DFT results

compound  symmetry  method  result
PtS (platinum(II) sulfide)  P4_2/mmc  PET-MAD-S 1.6 (machine-learned potential)  volume of the conventional unit cell (Z = 2) 74.56 Å³
KO8  I4mm  mBEEF  volume of the conventional unit cell 285.3 Å³; number of atoms in the cell 18